DFT results

[r²SCAN] BaThO3 (barium thorium oxide) in Imma: mass per unit volume = 7.56 g/cm³, energy relative to the most stable decomposition products = 15 meV atom⁻¹, cohesive energy = 6.90 eV atom⁻¹; vs experiment: BaThO3 (cubic perovskite, Pm-3m): density 7.63 g/cm³ (theoretical density)
[r²SCAN] CsAuCl2 in Pa-3: incompressibility = 8 GPa
[GGA-PBE] Bi4O5Se in P2/c, compare: mixture: volume per atom (PBE) = 18.80 A^3/atom, ΔEf (PBE) = -1.043 eV atom⁻¹
[r²SCAN] LuThPt2 in Pmn2_1: mass per unit volume = 14.66 g/cm³, cohesive energy = 6.74 eV atom⁻¹, DOS at EF = 0.733 per eV per atom